DFT results

Task: estimate the GAM result for CoNiV2Sb4 [P-31m] (remark: doubtful: it includes the strain energy of another functional's geometry).
Answer: relative energy vs. P-3m1 ordering -1.701 meV/atom